We ran r2SCAN on Cr₂GeVS₆ [R3] and found that its energy above hull is 83 meV/atom, its cohesive energy is 4.17 eV/atom and its density is 3.99 g/cm³.